DFT results

Formula; Space group; System; Theory; Result
SrCr₄N₄; #87; double counting: fixed, bands: r2scan, kelvin: 600; r2SCAN+DMFT at 600 K with a fixed double counting; magnetic-ion PDOS normalized to the total DOS at the poorer DMFT gap edge (0 when the gap is absent or determined by a wide band) 0.00 %
Co₃Ni; #221; double counting: fixed, bands: pbesol, kelvin: 600; PBEsol+DMFT at 600 K with a fixed double counting; "magnetic-ion PDOS normalized to the total DOS at the poorer DMFT gap edge (0 when the gap is absent or determined by a wide band) 0.00 %; mean long-time local moment on cobalt in dynamical mean-field theory 0.88 μ_B"
YSc2Fe4Ni2Si6; I4/mmm; double counting: fixed, bands: pbesol, kelvin: 300; PBEsol+DMFT at 300 K with a fixed double counting; magnetic-ion PDOS normalized to the total DOS at the poorer DMFT gap edge (0 when the gap is absent or determined by a wide band) 0.00 %
Cr₂Ga₂C; #194; j: 1.08, double counting: fixed, bands: r2scan, kelvin: 600; r2SCAN+DMFT at 600 K with J = 1.08 eV and a fixed double counting; magnetic-ion PDOS normalized to the total DOS at the poorer DMFT gap edge (0 when the gap is absent or determined by a wide band) 0.00 %
Zr2Mo2C3; C2/m; -; r2SCAN+DMFT at 600 K with a fixed double counting; magnetic-ion PDOS normalized to the total DOS at the poorer DMFT gap edge (0 when the gap is absent or determined by a wide band) 0.00 %
AlTiN₂; #123; double counting: fixed, bands: pbesol, kelvin: 600; PBEsol+DMFT at 600 K with a fixed double counting; magnetic-ion PDOS normalized to the total DOS at the poorer DMFT gap edge (0 when the gap is absent or determined by a wide band) 0.00 %
Fe2CoAl4; I4/mmm; double counting: fixed, bands: r2scan, kelvin: 600; r2SCAN+DMFT at 600 K with a fixed double counting; "magnetic-ion PDOS normalized to the total DOS at the poorer DMFT gap edge (0 when the gap is absent or determined by a wide band) 0.00 %; mean long-time local moment on iron in dynamical mean-field theory 0.15 μ_B"
MnPd2Pt2; C2/m; double counting: fixed, bands: r2scan, kelvin: 600; r2SCAN+DMFT at 600 K with a fixed double counting; "magnetic-ion PDOS normalized to the total DOS at the poorer DMFT gap edge (0 when the gap is absent or determined by a wide band) 0.00 %; mean long-time local moment on manganese in dynamical mean-field theory 4.01 μ_B"
Mn₃O₄; #141; -; PBEsol+DMFT at 600 K; magnetic-ion PDOS normalized to the total DOS at the poorer DMFT gap edge (0 when the gap is absent or determined by a wide band) 63 %
Ni₅Pd₂Cu; #123; double counting: fixed, bands: pbesol, kelvin: 600; PBEsol+DMFT at 600 K with a fixed double counting; magnetic-ion PDOS normalized to the total DOS at the poorer DMFT gap edge (0 when the gap is absent or determined by a wide band) 0.00 %
Co4Rh5Pt; P-3m1; -; r2SCAN+DMFT at 600 K with a fixed double counting; magnetic-ion PDOS normalized to the total DOS at the poorer DMFT gap edge (0 when the gap is absent or determined by a wide band) 0.00 %
VPd₅S; #123; double counting: fixed, bands: pbesol, kelvin: 600; PBEsol+DMFT at 600 K with a fixed double counting; magnetic-ion PDOS normalized to the total DOS at the poorer DMFT gap edge (0 when the gap is absent or determined by a wide band) 0.00 %
HfMnAl; #38; -; r2SCAN+DMFT at 600 K with a fixed double counting; magnetic-ion PDOS normalized to the total DOS at the poorer DMFT gap edge (0 when the gap is absent or determined by a wide band) 0.00 %
Nb₄Mn₂Ge; #65; double counting: fixed, bands: r2scan, kelvin: 600; r2SCAN+DMFT at 600 K with a fixed double counting; magnetic-ion PDOS normalized to the total DOS at the poorer DMFT gap edge (0 when the gap is absent or determined by a wide band) 0.00 %
Ni₅B₂; #15; -; r2SCAN+DMFT at 600 K with a fixed double counting; magnetic-ion PDOS normalized to the total DOS at the poorer DMFT gap edge (0 when the gap is absent or determined by a wide band) 0.00 %
Nb₂N₃; #62; -; r2SCAN+DMFT at 600 K with a fixed double counting; magnetic-ion PDOS normalized to the total DOS at the poorer DMFT gap edge (0 when the gap is absent or determined by a wide band) 0.00 %